Calculated properties

According to HSEsol, K2Gd2Y2O3NI5 in C2/m, no. 12 has a unit cell volume (60 atoms) of 1570 Å³.
At the DFT-PBEsol level, NaSi3Ge3 in Cmc21 shows a cell volume of 565.0 Å³ and a number of formula units Z of 4.